YMnS3 (space group Pnma) (at 300 K) was studied in r2SCAN, where its cubic anharmonic force as a percentage of the harmonic force at classical thermal displacements equals 18, its percentage contribution of four-phonon processes to the scattering of heat-carrying phonons equals 11 and its percentage contribution of tunneling to thermal conductivity equals 20.
Ca3IrN3 (space group Cmcm, No. 63) was studied in r2SCAN, where its ρλ product along the least favorable axis equals 167 ×10⁻¹⁶ Ω m².